Computed values

Pt₃Bi₂S₂ (I2₁3, #199)
functional: r²SCAN+rVV10
unit cell volume: 602.8 Å³
number of formula units Z: 4

Ti2FeGe2 (C2/m)
functional: DFT (r2SCAN)
unit cell volume (20 atoms): 302.8 Å³
volume per atom: 15.14 Å³

SrHfTaNbO8 (Cm)
functional: DFT-PBEsol
unit cell volume: 331.1 Å³
number of formula units Z: 2

vacancy-ordered double perovskite Cs₂TeBr₆ (Fm3̄m, #225)
functional: vdW-DF3-opt2
unit cell volume (Z = 4): 1272 Å³

HfZrO₄ (Cmmm, #65)
functional: CHGNet 0.3.0 (machine-learned potential)
unit cell volume (12 atoms): 156.2 Å³
volume per atom: 13.02 Å³

Ti₃CN₂ (Immm, #71)
functional: DFT-PBEsol
unit cell volume: 113.8 Å³
number of atoms in the cell: 12

Ba₂RuO₃(BO₃) (P4̄2₁m, #113)
functional: DFT (r2SCAN)
unit cell volume: 262.6 Å³
number of formula units Z: 2

In₃Ga₂AlN₆ (P3m1, #156)
functional: DFT-PBEsol
unit cell volume (Z = 1): 158.8 Å³

La₇BiAuTa₇O₃₂ (P1, #1)
functional: r²SCANh
unit cell volume: 652.8 Å³
number of formula units Z: 1

Ra2Cu4AsP3 (Amm2)
functional: PET-MAD-S 1.6 (machine-learned potential)
unit cell volume: 419.0 Å³
number of formula units Z: 2

Sr₂FeTiO₆ (P4/mmm, #123)
functional: r²SCAN+U
unit cell volume (10 atoms): 117.1 Å³

ZrTiMoCu (F4̄3m, #216)
functional: EAM (force field)
unit cell volume: 267.6 Å³
number of atoms in the cell: 16